Computed values

Y6CTe3Se2 [C2/m] was studied in r2SCAN+rVV10, where its bare conduction-electron plasma energy Ep equals 3.21 eV, its lowest unscreened intraband plasma energy over electric-field directions equals 2.42 eV, its ħω of the lowest plasmon equals 16.17 eV, its solar energy absorption of an opaque layer equals 62 %, its visible light transmittance of a 10 nm film equals 59 % and its width of the hyperbolic region equals 0.10 eV.

Within r2SCAN meta-GGA, CaMg4Ga2 [P42/mnm] is found to have a bare conduction-electron plasma energy Ep of 3.51 eV, a lowest unscreened intraband plasma energy over electric-field directions of 3.29 eV, a ħω of the lowest plasmon of 11.85 eV, a Q_LSP (−ε′/ε″) at 633 nm of 0.48, a solar energy absorption of an opaque layer of 31 % and a visible light transmittance of a 10 nm film of 18 %.

Within r2SCAN meta-GGA, Al7Cu2Hf3 [R-3m] is found to have a bare conduction-electron plasma energy Ep of 3.13 eV, a lowest unscreened intraband plasma energy over electric-field directions of 2.77 eV, a ħω of the lowest plasmon of 16.73 eV, a solar energy absorption of an opaque layer of 40 %, a visible light transmittance of a 10 nm film of 16 % and a width of the hyperbolic region of 0.00 eV.

Within r2SCAN meta-GGA, ZnSc3C4 [Immm] is found to have a bare conduction-electron plasma energy Ep of 2.91 eV, a lowest unscreened intraband plasma energy over electric-field directions of 2.70 eV, a ħω of the lowest plasmon of 12.56 eV, a solar energy absorption of an opaque layer of 54 %, a visible light transmittance of a 10 nm film of 38 % and a width of the hyperbolic region of 0.00 eV.